1. rocksalt lithium chloride (#225), under 2 GPa: GGA-PBE effective mass of electrons 0.47 m_e
2. ScAlN2 (R-3m): GGA-PBEsol effective mass of electrons 0.35 m_e
3. ordered In0.5Al0.5N (#160): DFT-LDA effective mass of electrons 0.13 m_e
4. ZnK4Sb2 (#20): WC effective mass of electrons 0.18 m_e